First-principles data

| Crystal | Space group | Case | Functional | Remark | Result |
|---|---|---|---|---|---|
| Bi2IrO6 | Pc | - | HSE06 | - | maximum hole effective mass over all directions 3.4 m0; density of states effective mass of holes 2.3 m0; valence-band effective DOS at room temperature 8.5e+19 per cm³ |
| Sc3ZrAl2 | P4/mmm | - | r2SCAN | - | perceptual lightness L* 79; color coordinate a* 2; b* 1; CIELAB chroma C* 2 |
| Mg4LaIn3 | P4/mmm | - | HSE06 | without LO-TO splitting | highest optical phonon frequency at Γ 241 cm-1 |
| CdAsBr | P21/m | - | r2SCAN+rVV10 shifted to the HSE06 gap | - | n (λ = 589 nm, E at 7° to a) 2.64; nb(589 nm) 2.80; index of refraction at 589 nm almost perpendicular to the ab-plane 2.83 |
| Rb2TlCl5 | I4mm | - | LDA | - | elastic stiffness c11 29.17 GPa; elastic stiffness c12 21.42 GPa; elastic stiffness c13 19.29 GPa; elastic stiffness c33 19.46 GPa; elastic stiffness c44 -129.7 GPa |
| BaCaRh2Ge2 | P4mm | neutral Rh-on-Ge antisite (site 1 of 2), 24-atom cell | r2SCAN+SOC | - | electronic DOS in a window of about ±0.4 eV centered on the Fermi energy 0.493 states/eV per atom |
| Ho2O2(CN2) | P-3m1 | - | r2SCAN | 4f levels left out | distance to the convex hull 0.0 meV/atom; volumetric mass density 7.00 g cm⁻³ |
| ordered Ge0.5Si0.5O2 | P3121 | at 600 kelvin | r2SCAN | - | size of cubic forces relative to harmonic forces in per cent for classical thermal motion 20; Γ_4ph as a percentage of Γ_total for heat-carrying phonons 36; coherence contribution to lattice thermal conductivity in percent 23 |
| Mo3CrGa2C2 | P3m1 | - | r2SCAN+SOC | - | spin magnetisation 0.27 T |
| Bi3GaO6 | P21/c | - | r2SCAN | - | Pugh's ductility index (B/G) 2.66; longitudinal speed of sound 4.70 km/s; S-wave velocity VS 2.35 km/s; vm 2.64 km/s; Debye temperature TD 327 K; minimum lattice contribution to the thermal conductivity 0.91 W m⁻¹ K⁻¹ |
| C3H8N10O | P-1 | - | r2SCAN+rVV10 | - | distance to the convex hull 272 meV/atom; cohesive energy 4.26 eV atom⁻¹; volumetric mass density 1.73 g cm⁻³ |
| Sc3MgZn2 | P4/mmm | - | r2SCAN | - | magnetic moment per atom 0.0 μ_B/atom |